DFT results

Task: estimate the PBE result for orthorhombic PtCu (Cmmm, orthorhombic).
Answer: cell volume V 56.59 Å³ and number of formula units Z 2

Q: What does HSEsol give for monoclinic Ag₃BiSe₄ (C2/m, monoclinic)?
A: The unit cell volume (Z = 2) is 358.4 Å³.

Task: estimate the HISS result for monoclinic AuSbTe (C2/c, monoclinic).
Answer: cell volume (Z = 8) 683.3 Å³

Q: What does WC give for hexagonal NaScO₂ (P6₃/mmc, hexagonal)?
A: The volume of the unit cell (Z = 2) is 94.00 Å³ and the volume per atom is 11.75 Å³.

Q: What does PBE give for orthorhombic Ca₂Cd₂SbAsI₂ (Fmm2, orthorhombic)?
A: The cell volume V is 1356 Å³ and the number of formula units Z is 4.

Task: estimate the AM05 result for orthorhombic ZrRhAl₂ (Cmcm, orthorhombic).
Answer: unit cell volume 265.1 Å³ and number of formula units Z 4

Task: estimate the r2SCAN result for monoclinic YVCu₂Te₄ (P2/m, monoclinic).
Answer: unit cell volume 212.8 Å³, number of atoms in the cell 8 and volume per atom 26.60 Å³

Task: estimate the r²SCAN+rVV10 result for monoclinic germylpotassium (P2₁/m, monoclinic).
Answer: volume of the conventional unit cell (Z = 2) 161.5 Å³ and volume per atom 16.15 Å³